DFT results

- NiAs-type TiSe: PBE total spin moment 0.00 μB/formula unit
- Hf2Co3Ni4 [C2]: r2SCAN total spin moment 4.73 μB/formula unit
- Li3Mn2PuSe6 [C2/m, #12]: r2SCAN total spin moment 13.00 μB/formula unit
- NaNi3O6 [C2/m, #12]: r2SCAN (remark: the magnetic order is undecided) total spin moment 0.00 μB/formula unit
- GdHfN2 [R-3m, #166]: r2SCAN total spin moment 0.00 μB/formula unit
- CoPt3 [Pmmm, #47]: vdW-DF total spin moment 2.88 μB/formula unit
- HfZrIr2Co2In2 [P-4m2, #115]: r2SCAN (remark: another spin order may be lower) total spin moment 2.07 μB/formula unit
- Na2CrU2Se6 [C2/m, #12]: r2SCAN+rVV10 total spin moment 8.00 μB/formula unit
- La2Mn2O3Se2 [I4/mmm, #139]: PBEsol (remark: not the ground state) total spin moment 8.40 μB/formula unit
- CaHgO2 [R-3m, #166]: r2SCAN total spin moment 0.00 μB/formula unit
- FeHf7Zr8O32 [I-42m, #121]: r2SCAN (remark: the magnetic order is undecided) total spin moment 4.00 μB/formula unit
- Hf3WN6 [P222_1, #17]: r2SCAN total spin moment 0.00 μB/formula unit
- Sr3Fe2O5 [Cmmm]: r2SCAN+U total spin moment 0.00 μB/formula unit
- MnGeO3 [Pbca]: PBE+U (remark: in its own antiferromagnetic order) total spin moment 0.00 μB/formula unit
- Hg2ReO5 [P2_1/c, #14]: r2SCAN total spin moment 0.00 μB/formula unit
- Rb4AuI3 [Cmmm, #65]: r2SCAN+rVV10 total spin moment 0.00 μB/formula unit
- Pt8NiAu [P4/m, #83]: PBEsol (remark: doubtful; another spin order may be lower) total spin moment 1.50 μB/formula unit
- CsCa(NO2)3 [R3]: r2SCAN total spin moment 0.00 μB/formula unit
- MnAlPb [P4/nmm]: WC (remark: another spin order may be lower) total spin moment 2.20 μB/formula unit
- FePb2TaO6 [Fm-3m]: r2SCAN (remark: not the ground state) total spin moment 5.0 μB/formula unit
- V2FeCo3 [C2]: PBEsol (remark: another spin order may be lower) total spin moment 3.31 μB/formula unit
- ScZrMnAl3 [P63mc]: r2SCAN total spin moment 0.00 μB/formula unit
- LiScTeSe [P3m1, #156]: r2SCAN+rVV10 total spin moment 0.00 μB/formula unit
- HfSnVS6 [P312, #149]: sX-LDA (remark: another spin order may be lower) total spin moment 1.79 μB/formula unit